Computed values

| Crystal | Symmetry | Functional | Remark | Result |
|---|---|---|---|---|
| AlB3Sb4 | R3m | r²SCAN | - | ρ 5.486 g/cm3; mean nearest-neighbour (NN) spacing 2.319 Å; cell parameter a 3.848 Å; cell length c 38.69 Å; mean first-shell distance at the Sb site 2.323 Å |
| ZnTaVO6 | Cm | r²SCAN | - | ρ 6.233 g/cm3; mean nearest-neighbour (NN) spacing 1.811 Å; cell parameter a 9.539 Å; b-axis lattice constant 3.675 Å; average distance from V to its 4 nearest neighbors 1.795 Å; average distance from Ta to its 4 nearest neighbors 1.891 Å |
| Hf3SnO8 | P-1 | r²SCAN | - | ρ 9.31 g/cm3; decomposition energy (negative if stable) 41 meV per atom; energy of cohesion 7.03 eV per atom |
| a-Sb22Te32Se24S22 | - | r²SCAN+rVV10 | a learned potential made the glass | mass density 5.01 g/cm3 |